Task: estimate the r2SCAN+rVV10 result for a (101)-oriented CsRbKAuPb₃Sn surface (Pmn2₁).
Answer: surface energy per unit area 0.28 J/m2

Task: estimate the r2SCAN meta-GGA result for ZrCuGeAs (P4/nmm).
Answer: maximum phonon energy 30 meV